Calculated properties

compound; system; method; remark; ΔΦ_Bn (doped − undoped) [eV]
Be impurity on the In site at the Au(001)/InP(001) interface; 0.72×10¹⁴ cm⁻²; DFT-r2SCAN; "an idealized interface; this method failed its lab check on Si and Ge"; 0.26
CoSi₂(001)/Si₀.₅Ge₀.₅(001) interface with interstitial H; 1.62×10¹⁴ cm⁻²; DFT-r2SCAN; "a nearly equal site gives another shift; an idealized interface; this method failed its lab check"; 0.11
Ga in place of Si at the interface of CoSi2(110) on Si(110); 0.8×10¹⁴ per cm²; DFT-r2SCAN; "an idealized interface; this method failed its lab check"; 0.05
Ga in place of Si at the interface of C54-TiSi2(010) on Si(001); 1.35×10¹⁴ per cm²; DFT-HSE06; "an idealized interface; the same calculation in r2SCAN failed its lab check"; 0.04
fluorine at an interfacial interstitial position in the TiSi(001)/Si(111) contact; 1.95×10¹⁴ cm⁻²; DFT-r2SCAN; "another sort of site lies lower; the Fermi level reaches a band edge; an idealized interface; this method failed its lab check"; -0.20